First-principles data

Task: estimate the r2SCAN result for Mg2GeSiN4 (space group I-4).
Answer: cell volume 177.8 Å³, number of formula units Z 2 and volume per atom 11.11 Å³

Task: estimate the PBEsol result for LuAlO3 (space group R-3c).
Answer: cell volume (hexagonal axes, 30 atoms) 296.3 Å³